HfTiSb (I4/mmm) | r2SCAN+rVV10 | unit cell volume (Z = 4): 239.2 Å³ | volume per atom: 19.93 Å³
Ca₆As₂Cl₃Br₃ (Pmmm) | SevenNet-0 (machine-learned potential) | unit cell volume: 404.3 Å³ | number of formula units Z: 1 | volume per atom: 28.88 Å³
hexagonal-diamond Ge (P6₃/mmc) | GGA-PBEsol | unit cell volume: 91.15 Å³ | number of atoms in the cell: 4
Y₂CH₂ (I4̄m2) | GGA-PBEsol | unit cell volume (Z = 2): 210.2 Å³